{"formula": "barium bismuth oxide (Ba8Bi4O3)", "sg": "I4/mmm, #139", "xc": "r2SCAN+rVV10", "bulk modulus [GPa]": 34}